Y2MgMnC [P4/mmm] by r2SCAN meta-GGA → bulk elastic modulus 76 GPa
monoclinic Ca2Y2Al4O11(201) surface [Cm, No. 8] by r2SCAN meta-GGA → γ_surf 1.33 J/m²
tetragonal KHCl2 [I4/mcm, No. 140] by DFT-LDA → orientationally averaged effective hole mass (harmonic average) 1.145 mₑ
monoclinic Nd12C6I17 [C2/c, No. 15] by r2SCAN+rVV10 (remark: 4f levels left out) → formation energy relative to the convex hull 0.0 meV/atom, ρ 5.63 g/cc
TiMo [Cmmm] by r2SCAN meta-GGA → ωp 4.31 eV, vF,rms 3.22 ×10⁵ m/s, interconnect figure of merit ρλ 9.26 ×10⁻¹⁶ Ω m², ωp,min 2.85 eV, maximum Drude plasma frequency 4.91 eV, resistivity × MFP along the best axis 7.15 ×10⁻¹⁶ Ω m²
Sn(100)/C(110) (diamond structure) interface by r2SCAN+rVV10 with HSE06 band edges → Schottky barrier height for electrons 4.05 eV
rhombohedral Na2MgSnBr6 [R3, No. 146] by r2SCAN+rVV10 → formation energy relative to the convex hull 46 meV/atom, cohesive energy 3.08 eV per atom, ρ 3.81 g/cc, formation energy per atom including spin-orbit coupling -1.431 eV per atom
monoclinic C6HF5O [Cc, No. 9], uniaxial strain ∥ [100]: -3%, transverse dimensions constant by r2SCAN+D3(BJ)-ATM → E(ε) − E(0) 0.949 meV/atom, σ (uniaxial, tension positive) -0.968 GPa
Cu2CdGeTe2Se2 [C2] by r2SCAN+rVV10 → distance between the nearest copper and selenium atoms 2.40 Å, distance between the nearest germanium and selenium atoms 2.42 Å, distance between the nearest copper and tellurium atoms 2.56 Å, distance between the nearest cadmium and selenium atoms 2.66 Å
tetragonal ZrRhIrGa [I-4m2, No. 119] by r2SCAN meta-GGA → ε′(633 nm) 16, imaginary part of the dielectric constant at a wavelength of 633 nm 18
Cs5Ta2Nb3O10F10 [I4/m] by r2SCAN meta-GGA → net spin moment 0.00 Bohr magnetons per atom
Y8Bi3Te4Se [R-3m] by r2SCAN+rVV10 → shear elastic modulus 37.0 GPa, tensile modulus 93.4 GPa, Poisson coefficient 0.26, ρ 6.87 g/cc, bulk modulus 66.0 GPa, Ranganathan–Ostoja-Starzewski anisotropy index 1.8
tetragonal BaAuZn2Ge [I4mm, No. 107] by r2SCAN meta-GGA → bulk elastic modulus 64 GPa
monoclinic dilead trioxide (Pb2O3) [P2_1/c, No. 14], T = 300 K by r2SCAN meta-GGA → κL along a in a single 100 nm grain 1.4 W m⁻¹ K⁻¹, lattice thermal conductivity κL of an individual 100 nm crystallite along the b axis 1.7 W m⁻¹ K⁻¹, lattice thermal conductivity κL of an individual 100 nm crystallite along the c axis 1.7 W m⁻¹ K⁻¹
TiNbP [Pnma] by r2SCAN meta-GGA → elastic stiffness C44 112 GPa, elastic stiffness C55 81.4 GPa, elastic stiffness C66 126 GPa
orthorhombic BaYAuSe2S [Cmcm, No. 63] by r2SCAN+rVV10 shifted to the HSE06 gap → calculated blueshift of the absorption onset from the bandgap 0.49 eV, direct absorption edge (α = 10 μm⁻¹) 3.17 eV, optical absorption coefficient for vertical transitions at a wavelength of 589 nm 0.00 per μm, theoretical maximum power conversion efficiency of a 0.5 μm thick solar cell from direct absorption 10.5 %
monoclinic MnPtSe4 [P2/m, No. 10] by HSE06 hybrid DFT → calculated band gap Eg 0.00 eV
monoclinic BePuO4(OH) [C2/c, No. 15] by r2SCAN meta-GGA → average volume per atom 12.0 Å³/atom
monoclinic Ba2CuF7 [C2/c, No. 15] by r2SCAN meta-GGA → elastic stiffness C11 69.1 GPa, elastic stiffness C12 37.5 GPa, elastic stiffness C13 22.5 GPa, elastic stiffness C22 60.9 GPa, elastic stiffness C23 42.0 GPa, elastic stiffness C33 127 GPa
ilmenite-type silver metaantimonate by r2SCAN meta-GGA → basal-plane hole effective mass 3.6 mₑ, c-axis hole effective mass 1.5 mₑ
hexagonal Zr3Co2PdAl3 [P-62m, No. 189] by r2SCAN meta-GGA → relative change in magnetic moment per unit volumetric strain, (dM/M)/(dV/V) 2.36, bulk modulus 140 GPa
monoclinic Sr2NiZn2 [C2/m, No. 12] by r2SCAN meta-GGA → elastic stiffness C44 15.4 GPa, elastic stiffness C55 13.6 GPa, elastic stiffness C66 15.2 GPa, elastic stiffness C15 -5.0 GPa, elastic stiffness C25 -3.7 GPa, elastic stiffness C35 -5.8 GPa
orthorhombic CsCuMgF6 [Imma, No. 74] by r2SCAN meta-GGA → formation energy from the elements -2.78 eV per atom
rhombohedral Sc4CoNi2Zn [R-3m, No. 166] by r2SCAN meta-GGA → relative change in magnetic moment per unit volumetric strain, (dM/M)/(dV/V) 2.18, bulk modulus 99.0 GPa
trigonal Pt5SSe8Te [P3m1, No. 156], biaxially strained by +1.5% in the (0001) plane by vdW-DF2 → N(E) within ~0.4 eV of EF 0.283 states/eV per atom
In4AlP3Sb2 [I-4m2] by MACE-MPA-0 (machine-learned potential) → lowest ω_opt(Γ) (< 0 if imaginary) 45.26 cm^-1
orthorhombic Zn3Ga2Al3 [Immm, No. 71] by r2SCAN meta-GGA → ωp 10.61 eV, vF,rms 14.6 ×10⁵ m/s, interconnect figure of merit ρλ 6.72 ×10⁻¹⁶ Ω m², ωp,min 9.73 eV, maximum Drude plasma frequency 11.10 eV, resistivity × MFP along the best axis 6.15 ×10⁻¹⁶ Ω m²
orthorhombic Sr4P [Fdd2, No. 43] by r2SCAN+rVV10 → average volume per atom 45.2 Å³/atom
cubic CeRu4As12 [Im-3, No. 204], T = 300 K by r2SCAN meta-GGA → median mean free path Λ of thermal energy carriers 37 nm, κ-weighted median phonon speed 2.7 km/s, median lifetime of the phonons responsible for heat conduction 13 ps
tetragonal Ti3NbFe2 [P4/mmm, No. 123] by HISS → N(E) within ~0.2 eV of EF 0.336 states/eV per atom
La2TiIr3Si4 [P-4m2] by r2SCAN meta-GGA → (ρλ)_max (worst transport axis) 32.2 ×10⁻¹⁶ Ω m²
cubic Ta3Al2C [P4_132, No. 213], T = 300 K by r2SCAN meta-GGA (remark: metallic, and in good metals electrons carry most of the heat; the lattice part leaves out scattering by electrons, so may be too high) → κel at 300 K from the Wiedemann–Franz relation 10 W m⁻¹ K⁻¹, κL 12 W m⁻¹ K⁻¹, isotopically pure lattice thermal conductivity 12 W m⁻¹ K⁻¹, polycrystalline lattice thermal conductivity (100 nm grain size) 5.7 W m⁻¹ K⁻¹, phononic thermal diffusivity 5.0 mm²/s, ρc_v 2.39 MJ/(m³ K), mode-heat-capacity-weighted average anharmonic linewidth as a percentage of frequency 0.64